Task: estimate the r2SCAN with spin–orbit coupling result for conduction-band electrons in Al2GeO5 (Pnnm).
Answer: peak τ-scaled power factor σS²/τ at 900 K 13 ×10¹⁰ W/(m K² s)

Q: What does r2SCAN with spin–orbit coupling give for holes in orthorhombic CaTiO3 (Pnma)?
A: The peak τ-scaled power factor σS²/τ at 300 K is 31 ×10¹⁰ W/(m K² s), the peak τ-scaled power factor σS²/τ at 600 K is 48 ×10¹⁰ W/(m K² s) and the peak τ-scaled power factor σS²/τ at 900 K is 55 ×10¹⁰ W/(m K² s).